{"compound": "ordered Ge0.5Si0.5O2", "space_group": "F-43m", "method": "r2SCAN", "unit-cell volume (24 atoms) [Å³]": 448.8}
{"compound": "MgPbSeS", "space_group": "I41md", "method": "PBE0-1/3", "unit cell volume (16 atoms) [Å³]": 379.0}
{"compound": "InAl4PAs4", "space_group": "R3m", "method": "MACE-MPA-0 (machine-learned potential)", "volume of the unit cell (hexagonal axes, 30 atoms) [Å³]": 714.8}
{"compound": "Sc3In2N5", "space_group": "Immm", "method": "PBEsol", "volume of the conventional unit cell [Å³]": 235.4, "number of formula units Z": 2, "volume per atom [Å³]": 11.77}
{"compound": "ScLiO2", "space_group": "P63/mmc", "method": "MACE-MPA-0 (machine-learned potential)", "unit cell volume (Z = 2) [Å³]": 102.6}
{"compound": "Sr3CaNi4O8", "space_group": "Pm", "method": "rigid-ion Morse (force field)", "unit cell volume [Å³]": 204.9, "number of formula units Z": 1, "volume per atom [Å³]": 12.80}
{"compound": "VZr2F11", "space_group": "Ibam", "method": "PBE+U", "cell volume V (Z = 4) [Å³]": 794.6}
{"compound": "Cs2LiInF6", "space_group": "P-3m1", "method": "LDA", "unit-cell volume (Z = 1) [Å³]": 166.6}